Simulation summary

## monolayer MoSSe (S side down)/As(0001)
r²SCAN+rVV10 results
work of separation without relaxation: 0.278 J m-2
interface distance d: 3.32 Å
work function Φ of the contact: 4.36 eV
vacuum level (VL) shift due to the added sheet: -0.461 eV

## amorphous Sr$_{0.5}$Ta$_{0.5}$O$_{1.07}$N$_{0.46}$/4H-SiC heterojunction
r²SCAN with hybrid band edges results
remark: a learned potential made the glass
valence band offset (hole barrier): 1.297 eV

## Pt5Te4 (P21/c)
hybrid DFT (HSE06) results
theoretical fundamental gap including spin–orbit effects: 0.00 eV

## trigonal NaLaMgH$_6$ (P3, #143)
DFT (r2SCAN) results
volume: 11.1 Å³ per atom

## rhombohedral Mn$_2$InTaO$_6$ (R3, #146), temp. 600 K
r²SCAN+U results
upper cut-off frequency enclosing 50% of the integrated spectral thermal conductivity κ(ω) for 100 nm grains: 64 cm^-1
upper cut-off frequency enclosing 90% of the integrated spectral thermal conductivity κ(ω) for 100 nm grains: 193 cm^-1

## rhombohedral RaOsF$_6$ (R$\bar{3}$m, #166)
hybrid DFT (HSE06) results
theoretical minimum direct band gap: 2.30 eV

## rhombohedral CuGa$_4$MnSe$_8$ (R3m, #160), +4.5% biaxial strain parallel to (0001)
DFT (r2SCAN) results
volume: 22.9 Å³ per atom

## kappa-Fe$_3$AlC
DFT (PBEsol) results
volume: 10.1 Å³ per atom

## monoclinic In$_3$O$_4$F (Cc, #9)
DFT (r2SCAN) results
hull distance: 84 meV atom⁻¹
energy of cohesion: 4.37 eV/atom
density: 6.59 g cm⁻³

## monoclinic Ca$_2$ScTaO$_6$ (P2$_1$/m, #11)
r²SCAN shifted to the HSE06 gap results
n$_∞$: 2.01
electronic part of the relative permittivity (ε$_{el}$): 4.03
refractive index at 589 nm: 2.05
long-wavelength refractive-index anisotropy: 0.022
birefringence Δn at 589 nm: 0.025
constringence: 35

## orthorhombic ordered Sr$_{1.5}$Ca$_{1.5}$Au$_2$ (Amm2, #38)
DFT (r2SCAN) results
bare plasma frequency ω$_{pl}$: 2.89 eV
rms Fermi velocity ⟨v_F²⟩^(1/2): 3.73 ×10⁵ m/s
ρ$_0$ × λ: 23.4 ×10⁻¹⁶ Ω m²
lowest free-carrier plasma energy: 2.69 eV
largest principal plasma frequency: 3.11 eV
ρ$_{0λ}$ along the best axis: 21.0 ×10⁻¹⁶ Ω m²

## monoclinic Cd$_3$In$_2$GaP$_3$Se$_3$ (Cm, #8), +0.8% biaxial strain parallel to (010)
DFT (PBEsol) results
lowest ω$_{opt}$(Γ) (< 0 if imaginary): 44.47 cm^-1